Computed values

Task: estimate the DFT (PBEsol) result for CdTi5 (P2/m).
Answer: unit cell volume 102.5 Å³ and number of formula units Z 1

Q: What does DFT (PBE) give for MoC (P63mc)?
A: The unit cell volume (Z = 8) is 189.0 Å³.

Task: estimate the r2SCAN meta-GGA result for rock-salt AgBr.
Answer: unit cell volume (8 atoms) 194.3 Å³

Q: What does rev-vdW-DF2 give for PoCO3 (R3m)?
A: The unit cell volume (hexagonal axes, 15 atoms) is 229.3 Å³ and the volume per atom is 15.29 Å³.

Task: estimate the MACE-MPA-0 (machine-learned potential) result for Al4Rh2Ir (Cmmm).
Answer: unit cell volume 210.5 Å³ and number of formula units Z 2

Task: estimate the r2SCAN+SOC result for AlW2 (P-3m1).
Answer: unit cell volume (3 atoms) 46.44 Å³

Q: What does DFT (PBEsol) give for ScPO4 (P6222)?
A: The unit cell volume (Z = 3) is 321.2 Å³.

Q: What does DFT (PBE) give for CoFe (Imma)?
A: The unit cell volume is 91.39 Å³ and the number of formula units Z is 4.

Task: estimate the r2SCAN meta-GGA result for AlPd10Fe (P3m1).
Answer: unit cell volume (Z = 1) 175.3 Å³

Q: What does HSE06+D3 give for AtCl3 (Cmc21) (remark: doubtful: it relaxed to a cell whose proportions differ from the given one's by over 8%)?
A: The unit cell volume is 549.2 Å³, the number of formula units Z is 4 and the volume per atom is 34.32 Å³.

Q: What does rigid-ion Morse (force field) give for ZrO2 (Pca21)?
A: The unit cell volume is 137.0 Å³ and the number of formula units Z is 4.

Task: estimate the rev-vdW-DF2 result for In4Se3S (P1).
Answer: unit cell volume 208.1 Å³ and number of formula units Z 1